Simulation summary

Cs2HgBiF6 in Fm-3m
functional: PET-MAD-S 1.6 (machine-learned potential)
cell volume V: 896.0 Å³
number of atoms in the cell: 40